1. Ca$_2$BiSbO$_6$ (space group R$\bar{3}$): G0W0+BSE binding energy of the lowest direct exciton 0.508 eV, energy of the lowest bright exciton 3.763 eV, refractive index at 589 nm with excitons 2.250